LAK gives orthorhombic K2Mg3SiP4 [C222] a cell volume V (Z = 2) of 484.2 Å³. r²SCAN predicts that tetragonal ZrNi5As [P4/mmm] has a unit cell volume (Z = 1) of 91.54 Å³ and a volume per atom of 13.08 Å³.